{"formula": "Ti₄MnAg₃", "sg": "#123", "xc": "MACE-MPA-0 (machine-learned potential)", "volume per atom [Å³/atom]": 16}